DFT results

r2SCAN+U with spin-orbit coupling run on Rh2O3(II)-type ferric oxide finished: canting angle = 0.03 °, canting-induced net magnetic moment per magnetic atom = 0.003 μB